Simulation summary

According to r2SCAN+U+rVV10, Tl$_2$NiAs$_2$O$_6$ (P$\bar{1}$, no. 2) has a total spin moment of 0.00 μB per formula unit.

At the OFR2 level, W$_2$Zn (Cmme, no. 67) shows a magnetic moment of 0.00 μB per formula unit.

At the r²SCAN level, TiTa$_6$W$_5$ (Immm, no. 71) shows a magnetic moment of 0.00 μB/formula unit.

At the r²SCAN level, HfTi$_2$Sb (Cmcm, no. 63) shows a total magnetic moment of 0.00 μB/formula unit.